First-principles data

formula  symmetry  system  method  remark  result
amorphous Al0.7Sc0.3O1.5 on a 4H-SiC substrate  -  -  dielectric-dependent PBE0  a learned potential made the glass  calculated insulator bandgap Eg 6.777 eV
Sr3WO6 (tristrontium tungstate)  #148  substitutional fluorine on the oxygen site, at (0.03, 0.18, 0.41), Wyckoff 18f, defect E_form minimized over allowed chemical potentials  r2SCAN with HSE06 band edges  further charges may be stable  ΔEf(q = +1) with the Fermi energy at the VBM -2.88 eV; ΔEf(q = 0) with the Fermi energy at the VBM 0.71 eV
IrMgSc  #189  -  DFT-r2SCAN  -  modulus of the magnesium nuclear quadrupole coupling e²Qq/h 4.37 MHz; highest ν_NQR(Mg) 1.31 MHz
monoclinic ZrO2  P21/c  Si on Zr's site next to Si on Zr's site  PBE0  some electrons of Si_Zr–Si_Zr(-2) may be the host's own; a level of Si_Zr–Si_Zr may be missing  pair binding energy for Si_Zr^{-} + Si_Zr^{-} -> (Si_Zr–Si_Zr)^{2-} (positive if bound) 0.94 eV
C13H9CdNO4  #15  -  r2SCAN + SOC  -  valence-band spin splitting 0.00 meV; spin-splitting parameter α of the valence band 0.00 eV Å; spin-splitting energy ΔE (CB) 0.00 meV; conduction band spin splitting parameter αc 0.00 eV Å
C6H12Cl2MnN4O2  #14  -  r2SCAN+rVV10  -  magnetization M 0.00 μ_B/atom
Ba3GaSb3  #64  -  r2SCAN+rVV10  -  normalized first moment of the occupied Sb 5s projected density of states about the VBM -8.38 eV; electron occupation of the 5p subshell per antimony atom 4.5; normalized first moment of the occupied Sb 5p projected density of states about the VBM -1.41 eV
B4CrCuNb4  #83  -  DFT-PBEsol  -  mean atomic volume 11.2 Å³/atom
CrO6RhTa  #102  -  r2SCAN+U  -  electron occupation of the 2p subshell per oxygen atom 4.9; O 2p-band center vs. EF (occupied states) -4.15 eV
BaCrCuS3  #63  -  DFT-r2SCAN  -  electron band mass 0.91 m0
Al2GaLuO6  #160  -  DFT-PBEsol  -  elastic Debye temperature θD 548.4 K
GaHS2  #29  (010) surface plane, atoms: as cut  r2SCAN+rVV10  -  surface semilocal IP 5.89 eV; depth of the conduction band minimum below the vacuum level in semilocal DFT 3.07 eV